{"formula": "SrCuSi2", "sg": "#62", "xc": "DFT (r2SCAN)", "CIELAB lightness L*": 71, "CIE 1976 a* coordinate": 0.00, "CIE b*": 1, "chroma in the CIE L*a*b* colour space": 1}
{"formula": "Pca21 CoAsS(010) on P4/nmm PbClF(001)", "xc": "r2SCAN+rVV10 with HSE06 band edges", "valence-band offset (CoAsS minus PbClF) [eV]": 2.31}